Computed values

Compound & Space group & Case & Method & Electronic heat capacity coefficient γ [mJ/(mol K²)] \\
\hline
Sc4RuPd2Zn & R-3m & - & PBEsol+DMFT & 11.032 \\
CoVTa₅Sb & #25 & - & PBEsol+DMFT & 45.280 \\
CoCaGe & #12 & at 6 GPa & PBEsol+DMFT & 5.970 \\
PdPtSb2 & P-3m1 & - & PBEsol+DMFT & 4.344 \\